First-principles data

At the r2SCAN+rVV10 level, Bi2Te3(0001) covered by GaP(111)B shows an interfacial work of separation of 0.407 J/m² and a closest atomic contact across the interface of 2.66 angstrom.
According to DFT (r2SCAN), Cu2AlBS4 (I-4) (at 300 K) has a frequency at 50% cumulative lattice thermal conductivity for 100 nm grains of 58 1/cm and a frequency at 90% cumulative lattice thermal conductivity for 100 nm grains of 116 1/cm.
According to G0W0@r2SCAN, Sc2Ti2O7 (C2/m) has a computed minimum direct gap minus fundamental gap from G0W0, excluding exciton binding of 0.11 eV.
According to r2SCAN+rVV10, Cs2ThPuS4 (P2/m) has an EFG tensor eigenvalue V_zz for Th of 15.7 ×10²¹ V/m², a thorium electric field gradient (EFG) asymmetry parameter of 0.61, a Th quadrupolar coupling magnitude of 1179 MHz and a highest zero-field quadrupole resonance frequency of the Th nuclei of 332 MHz.
According to r2SCAN + spin-orbit coupling, electrons in hilgardite-1A (Ca2B5O9Cl·H2O) (P1) has a thermoelectric power at room temperature and a carrier density of 1e+18 cm⁻³ of -425 uV/K, a thermoelectric power at room temperature and a carrier density of 1e+19 cm⁻³ of -233 uV/K and a thermoelectric power at room temperature and a carrier density of 1e+20 cm⁻³ of -80 uV/K.
At the hybrid DFT (HSE06) level, Li2(NH3BH3)(BH4)2 (Pnma) shows a computed bandgap of 7.8 eV.
According to DFT (r2SCAN), chalcopyrite zinc silicon nitride (at 300 K) has a grain-interior phonon thermal conductivity parallel to a at 100 nm grain size of 12 W/(m K), an intragrain lattice thermal conductivity along b for a grain size of 100 nm of 12 W/(m K) and an intragrain lattice thermal conductivity along c for a grain size of 100 nm of 13 W/(m K).
According to DFT (PBEsol), Cu2O (cuprous oxide) (Pn-3m) has a wavenumber of the lowest-lying optical phonon at the Brillouin zone centre (negative if imaginary) of 64.62 1/cm.
At the r2SCAN+rVV10 level, a-Si0.506C0.494:H (17 at.% H, 1.916 g/cm3) (remark: a learned potential made the glass) shows a vibrational specific heat (harmonic, T = 500 K) of 1.11 kJ/(kg K) and a vibrational specific heat (harmonic, T = 600 K) of 1.19 kJ/(kg K).
At the DFT (PBEsol) level, K2MgSnSe4 (I-4) (remark: doubtful: the cell is unstable against strain in DFT) shows a stiffness matrix element C11 of 52.33 GPa, a stiffness matrix element C12 of 17.94 GPa, a stiffness matrix element C13 of 15.16 GPa, a stiffness matrix element C33 of 17.98 GPa and a stiffness matrix element C44 of 8.36 GPa.
At the hybrid DFT (HSE06) level, the (110) surface of Co(OH)2 (C2/m) (ending in OH over Co, from the bulk band edges) shows a surface ionization energy of 5.1 eV.
At the DFT (r2SCAN) level, Y3ScIr8 (R3m) shows a plasma frequency of 2.55 eV, a root-mean-square Fermi velocity of 2.77 ×10⁵ m/s, an electrical resistivity times electron MFP of 23.7 ×10⁻¹⁶ Ω m², a smallest principal plasma frequency of 2.51 eV, a largest principal value of ω_p of 2.58 eV and a figure of merit ρλ along the optimal transport axis of 23.3 ×10⁻¹⁶ Ω m².
According to BEEF-vdW, La2CoSn (R3m) has an E_form of -0.3 eV per atom.
According to r2SCAN + spin-orbit coupling, electrons in the conduction band of CaSn2F6 (P-1) has a maximum PF/τ at room temperature with a Seebeck coefficient of at least 100 μV/K in magnitude of 7.2 ×10¹⁰ W/(m K² s).
At the DFT (r2SCAN) level, Ta2W2O11 (C2) shows a ρ_calc of 5.25 g/cm3.
According to DFT (r2SCAN), Na2InAcF8 (P2/m) has a bandgap (r2SCAN, SOC not included) of 5.40 eV.
According to DFT (r2SCAN), Hf4SnSiC2 (P-6m2) has an unscreened intraband plasma energy of 4.33 eV, a lowest of the three principal unscreened plasma energies of 2.54 eV, a lowest-energy plasmon of 19.20 eV, a solar absorptance α_s (opaque) of 45 %, a light transmittance τ_v of a 10 nm layer of 28 % and a width of the hyperbolic region of 0.00 eV.
At the r2SCAN+rVV10 level, Cs3Ba2UTe6 (C2/m) shows a magnitude of the U spin magnetic moment with spin-orbit coupling of 1.51 μB.
At the DFT (r2SCAN) level, the (01-12) surface of Zr2CO (R3m) (ending in O over Zr) shows a workfunction of 2.6 eV.
According to DFT (r2SCAN), Zr3TiC2Sb2 (P3m1) has an interband contribution to ε_2 at 0.5 eV of 41, an interband contribution to ε_2 at 0.75 eV of 35, an interband contribution to ε_2 at 1 eV of 29, an interband contribution to ε_2 at 1.25 eV of 26, an interband contribution to ε_2 at 1.5 eV of 28 and an interband contribution to ε_2 at 2 eV of 17.
According to PET-OMat-S (machine-learned potential), W2Al3C5 (R-3m) (remark: without LO-TO splitting) has a highest optical phonon frequency at Γ of 693 1/cm.
At the DFT (r2SCAN) level, Hf2MnNi9 (P4/mmm) shows a density of states at the Fermi level with spin-orbit coupling of 0.39 per eV per atom and a cohesive energy with SOC of 5.06 eV per atom.
At the DFT (r2SCAN) level, GeS2 (germanium disulfide) (I-42d) shows a specific heat c_v at 298 K of 0.480 kJ/(kg K).
At the r2SCAN+U level, ZrVO4 (P21/c) shows a 11 component of the elastic stiffness tensor in Voigt notation of 336 GPa, a 12 component of the elastic stiffness tensor in Voigt notation of 189 GPa, a 13 component of the elastic stiffness tensor in Voigt notation of 140 GPa, a 22 component of the elastic stiffness tensor in Voigt notation of 311 GPa, a 23 component of the elastic stiffness tensor in Voigt notation of 182 GPa and a 33 component of the elastic stiffness tensor in Voigt notation of 370 GPa.